CuNdS₂ (P2₁/c) by DFT (r2SCAN) -> average partial charge on neodymium by Bader partitioning 1.93 e, average partial charge on copper by Bader partitioning 0.45 e, average partial charge on sulfur by Bader partitioning -1.19 e
Ag₂MnS₄Si (I4̄2m) by DFT (r2SCAN) -> average partial charge on silver by Bader partitioning 0.44 e, average partial charge on manganese by Bader partitioning 1.25 e, average partial charge on silicon by Bader partitioning 2.67 e, average partial charge on sulfur by Bader partitioning -1.20 e
AsBaZn (C2/m) by r2SCAN+rVV10 -> average partial charge on barium by Bader partitioning 1.30 e, average partial charge on zinc by Bader partitioning 0.06 e, average partial charge on arsenic by Bader partitioning -1.36 e
Ag2GeF6 (P21/c) by DFT (r2SCAN) -> average partial charge on silver by Bader partitioning 0.84 e, average partial charge on germanium by Bader partitioning 2.78 e, average partial charge on fluorine by Bader partitioning -0.74 e
Co₃F₈Zn (C222) by r2SCAN+U -> average partial charge on zinc by Bader partitioning 1.50 e, average partial charge on cobalt by Bader partitioning 1.55 e, average partial charge on fluorine by Bader partitioning -0.77 e
Ta6Al7 (R-3m) by DFT (r2SCAN) -> average partial charge on tantalum by Bader partitioning 0.15 e, average partial charge on aluminum by Bader partitioning -0.13 e
B₂Cr₂Ni (P4/mbm) by DFT (r2SCAN) -> average partial charge on chromium by Bader partitioning 0.97 e, average partial charge on nickel by Bader partitioning -0.30 e, average partial charge on boron by Bader partitioning -0.82 e
Ir3Zn4 (P63/m) by DFT (r2SCAN) -> average partial charge on iridium by Bader partitioning -0.57 e, average partial charge on zinc by Bader partitioning 0.43 e